Computed values

Li₂NiO₂F (C2/m, monoclinic) / r2SCANh / unit cell volume (Z = 2) 97.80 Å³ / volume per atom 8.150 Å³
InGaAl3As5 (Imm2) / DFT-HSE06 / unit cell volume 479.2 Å³ / number of atoms in the cell 20
ZrTi₃N₄ (Cmmm, orthorhombic) / DFT-r2SCAN / unit cell volume 328.5 Å³ / number of formula units Z 4 / volume per atom 10.26 Å³
In₂AlGaO₆ (Cm, monoclinic) / r2SCAN+D3(BJ) / unit cell volume 244.6 Å³ / number of formula units Z 2